First-principles data

| compound | symmetry | method | frequency of the lowest Γ-point optical mode (negative values denote imaginary frequencies) [cm-1] |
|---|---|---|---|
| tetragonal SrSnP | P4/nmm | DFT (PBEsol) | 49.67 |